First-principles data

intermetallic HfTiRh (No. 107) | DFT-r2SCAN | formation energy -0.62 eV per atom
barium zinc vanadium oxide (BaZn₂V₂O₈) (No. 147) | DFT-r2SCAN | formation energy -2.49 eV per atom
hafnium cobalt silicide (HfCoSi) (No. 129) | DFT-r2SCAN | formation energy -0.77 eV per atom
intermetallic CaPtPdGa₅ (No. 44) | DFT-r2SCAN | formation energy -0.60 eV per atom
LaAlPAs (No. 160) | r2SCAN+D3(BJ)-ATM | formation energy -0.83 eV per atom
Rb₂LiPS₄ (No. 2) | r2SCAN+rVV10 | formation energy -1.18 eV per atom
intermetallic ErCdGa (No. 189) | DFT-r2SCAN | formation energy -0.59 eV per atom
Mg₂GaSbN₄ (No. 31) | DFT-r2SCAN | formation energy -0.56 eV per atom